[r2SCAN] CdNa2S4Si (I-4): theoretical Eg = 3.25 eV